Simulation summary

* PdGeS [Pca21], electrons: HSE06 with spin–orbit coupling Seebeck coefficient at 300 K (doping 1e+18 per cm³) -374 μV/K, Seebeck coefficient at 300 K (doping 1e+19 per cm³) -191 μV/K, Seebeck coefficient at 300 K (doping 1e+20 per cm³) -65 μV/K, Seebeck coefficient at 300 K (doping 1e+21 per cm³) -32 μV/K
* Sb$_{4}$SiTe$_{7}$ [P$\bar{3}$m1, no. 164], electrons as charge carriers: HSE06 with spin–orbit coupling Seebeck coefficient at 300 K (doping 1e+18 per cm³) -216 μV/K, Seebeck coefficient at 300 K (doping 1e+19 per cm³) -128 μV/K, Seebeck coefficient at 300 K (doping 1e+20 per cm³) -57 μV/K
* Al$_{2}$Ca$_{5}$P$_{6}$ [Pbam, no. 55], p-type carriers: r2SCAN with spin–orbit coupling (remark: The undoped crystal's own electrons and holes change the coefficient by 10 μV/K or more up to 10¹⁹ per cm³ at 900 K, and the second set's often at heavier doping and lower temperature too. Those values hang on the gap, and on giving electrons and holes the same relaxation time. r2SCAN usually makes a gap too narrow. HSE06 gives these bands a gap of 1.19 eV) Seebeck coefficient at 300 K (doping 1e+18 per cm³) 585 μV/K, Seebeck coefficient at 300 K (doping 1e+19 per cm³) 387 μV/K, Seebeck coefficient at 300 K (doping 1e+20 per cm³) 190 μV/K, Seebeck coefficient at 300 K (doping 1e+21 per cm³) 15 μV/K
* Ag$_{3}$K$_{3}$As$_{2}$ [R$\bar{3}$m, no. 166], electrons as charge carriers: r2SCAN with spin–orbit coupling Seebeck coefficient at 300 K (doping 1e+18 per cm³) -383 μV/K, Seebeck coefficient at 300 K (doping 1e+19 per cm³) -195 μV/K, Seebeck coefficient at 300 K (doping 1e+20 per cm³) -76 μV/K, Seebeck coefficient at 300 K (doping 1e+21 per cm³) -39 μV/K
* Zn2TiO4 [Fd-3m], holes: HSE06 with spin–orbit coupling Seebeck coefficient at 300 K (doping 1e+18 per cm³) 642 μV/K, Seebeck coefficient at 300 K (doping 1e+19 per cm³) 444 μV/K, Seebeck coefficient at 300 K (doping 1e+20 per cm³) 252 μV/K, Seebeck coefficient at 300 K (doping 1e+21 per cm³) 98 μV/K
* ZnBaOSe [Cmcm, no. 63], electrons as charge carriers: HSE06 with spin–orbit coupling Seebeck coefficient at 300 K (doping 1e+18 per cm³) -378 μV/K, Seebeck coefficient at 300 K (doping 1e+19 per cm³) -203 μV/K, Seebeck coefficient at 300 K (doping 1e+20 per cm³) -76 μV/K
* SrBaGe [Pnma, no. 62], p-type carriers: r2SCAN with spin–orbit coupling (remark: The undoped crystal's own electrons and holes change the coefficient by 10 μV/K or more up to 10¹⁸ per cm³ at 300 K, up to 10¹⁹ at 600 K and up to 10²⁰ at 900 K, and the second set's often at heavier doping and lower temperature too. Those values, of which some even have their sign reversed, hang on the gap, and on giving electrons and holes the same relaxation time. r2SCAN usually makes a gap too narrow. HSE06 gives these bands a gap of 0.36 eV) Seebeck coefficient at 300 K (doping 1e+18 per cm³) 363 μV/K, Seebeck coefficient at 300 K (doping 1e+19 per cm³) 196 μV/K, Seebeck coefficient at 300 K (doping 1e+20 per cm³) 64 μV/K
* RhNbGe [F$\bar{4}$3m, no. 216], p-type carriers: HSE06 with spin–orbit coupling Seebeck coefficient at 300 K (doping 1e+18 per cm³) 571 μV/K, Seebeck coefficient at 300 K (doping 1e+19 per cm³) 375 μV/K, Seebeck coefficient at 300 K (doping 1e+20 per cm³) 200 μV/K, Seebeck coefficient at 300 K (doping 1e+21 per cm³) 101 μV/K
* YMoN3 [Ama2], holes: r2SCAN with spin–orbit coupling (remark: The undoped crystal's own electrons and holes change the coefficient by 10 μV/K or more up to 10¹⁸ per cm³ at 900 K, and the second set's often at heavier doping and lower temperature too. Those values hang on the gap, and on giving electrons and holes the same relaxation time. r2SCAN usually makes a gap too narrow. HSE06 gives these bands a gap of 1.98 eV) Seebeck coefficient at 300 K (doping 1e+18 per cm³) 661 μV/K, Seebeck coefficient at 300 K (doping 1e+19 per cm³) 463 μV/K, Seebeck coefficient at 300 K (doping 1e+20 per cm³) 274 μV/K, Seebeck coefficient at 300 K (doping 1e+21 per cm³) 120 μV/K
* Mg$_{2}$Si$_{2}$As$_{3}$P [C2, no. 5], electrons as charge carriers: HSE06 with spin–orbit coupling Seebeck coefficient at 300 K (doping 1e+18 per cm³) -355 μV/K, Seebeck coefficient at 300 K (doping 1e+19 per cm³) -170 μV/K, Seebeck coefficient at 300 K (doping 1e+20 per cm³) -56 μV/K
* CdMg$_{3}$Te$_{4}$ [P$\bar{4}$3m, no. 215], p-type carriers: HSE06 with spin–orbit coupling Seebeck coefficient at 300 K (doping 1e+18 per cm³) 525 μV/K, Seebeck coefficient at 300 K (doping 1e+19 per cm³) 329 μV/K, Seebeck coefficient at 300 K (doping 1e+20 per cm³) 149 μV/K, Seebeck coefficient at 300 K (doping 1e+21 per cm³) 45 μV/K
* octalithium stannate [R$\bar{3}$, no. 148], electrons as charge carriers: HSE06 with spin–orbit coupling Seebeck coefficient at 300 K (doping 1e+18 per cm³) -428 μV/K, Seebeck coefficient at 300 K (doping 1e+19 per cm³) -235 μV/K, Seebeck coefficient at 300 K (doping 1e+20 per cm³) -81 μV/K